Q: What does r2SCAN give for Ga3TaZn3 in R-3m (remark: metallic, and in good metals electrons carry most of the heat)?
A: The bulk over shear modulus is 1.63, the longitudinal sound speed is 4.89 km/s, the transverse sound speed is 2.84 km/s, the mean sound speed is 3.15 km/s, the Debye temperature is 368 K and the minimum lattice thermal conductivity is 0.90 W/(m K).

Task: estimate the r2SCAN+U result for Magnéli phase O17V9.
Answer: bulk over shear modulus 2.03, longitudinal sound speed 8.73 km/s, transverse sound speed 4.76 km/s, mean sound speed 5.30 km/s, Debye temperature 732 K and minimum lattice thermal conductivity 2.2 W/(m K)

Q: What does r2SCAN give for Gd3Lu5O12 in P1?
A: The bulk over shear modulus is 2.29, the longitudinal sound speed is 5.27 km/s, the transverse sound speed is 2.77 km/s, the mean sound speed is 3.10 km/s, the Debye temperature is 378 K and the minimum lattice thermal conductivity is 1.0 W/(m K).

Task: estimate the r2SCAN result for strontium lutetium oxide in Pnma.
Answer: bulk over shear modulus 1.74, longitudinal sound speed 5.29 km/s, transverse sound speed 3.01 km/s, mean sound speed 3.35 km/s, Debye temperature 415 K and minimum lattice thermal conductivity 1.1 W/(m K)

Task: estimate the r2SCAN result for As2Pd8Te in C2/m (remark: metallic, and in good metals electrons carry most of the heat).
Answer: bulk over shear modulus 4.63, longitudinal sound speed 4.07 km/s, transverse sound speed 1.66 km/s, mean sound speed 1.88 km/s, Debye temperature 222 K and minimum lattice thermal conductivity 0.64 W/(m K)

Task: estimate the r2SCAN+rVV10 result for C10H8Cl2Fe in C2/c.
Answer: bulk over shear modulus 1.75, longitudinal sound speed 3.58 km/s, transverse sound speed 2.04 km/s, mean sound speed 2.27 km/s, Debye temperature 309 K and minimum lattice thermal conductivity 0.89 W/(m K)

Q: What does r2SCAN+rVV10 give for FePdTe4 in P2/m (remark: metallic, and in good metals electrons carry most of the heat)?
A: The bulk over shear modulus is 2.24, the longitudinal sound speed is 3.21 km/s, the transverse sound speed is 1.70 km/s, the mean sound speed is 1.90 km/s, the Debye temperature is 194 K and the minimum lattice thermal conductivity is 0.43 W/(m K).

Task: estimate the r2SCAN+rVV10 result for La5Ge2Bi2 in Cmce (remark: metallic, and in good metals electrons carry most of the heat).
Answer: bulk over shear modulus 3.13, longitudinal sound speed 3.10 km/s, transverse sound speed 1.47 km/s, mean sound speed 1.65 km/s, Debye temperature 155 K and minimum lattice thermal conductivity 0.33 W/(m K)